Ba4CdTe5 (I4/mmm)
functional: PET-OMat-S (machine-learned potential)
volume of the conventional unit cell (20 atoms): 842.6 Å³

Ge6Si5C5 (Cm)
functional: r2SCAN
volume of the conventional unit cell: 469.9 Å³
number of formula units Z: 2

L12 TaCo3
functional: vdW-DF3-opt1
volume of the conventional unit cell: 46.31 Å³
number of formula units Z: 1

YPtGe2 (Immm)
functional: r2SCAN
volume of the conventional unit cell (Z = 8): 617.9 Å³

Sr3VO5 (P4/nbm)
functional: r2SCAN+U
volume of the conventional unit cell (36 atoms): 511.9 Å³

ZrVAs (Fmmm)
functional: r2SCAN
volume of the conventional unit cell: 399.3 Å³
number of atoms in the cell: 24

Ca2Rh3In (R-3m)
functional: r2SCAN
volume of the conventional unit cell (hexagonal axes, Z = 3): 344.3 Å³

Pb2SSe (R-3m)
functional: PET-MAD-S 1.6 (machine-learned potential)
volume of the conventional unit cell (hexagonal axes, 12 atoms): 337.6 Å³

zirconium chloride (P2/c)
functional: PBE+D3(BJ)
remark: doubtful
volume of the conventional unit cell (10 atoms): 275.5 Å³

MgLa2Zn (P4/mmm)
functional: MACE-MPA-0 (machine-learned potential)
volume of the conventional unit cell: 115.4 Å³
number of formula units Z: 1
volume per atom: 28.85 Å³

GaAlO3 (Cm)
functional: PET-OMat-S+D3(BJ) (machine-learned potential)
volume of the conventional unit cell (Z = 4): 202.3 Å³

CsICl2 (R-3m)
functional: LDA
volume of the conventional unit cell (hexagonal axes, 12 atoms): 373.9 Å³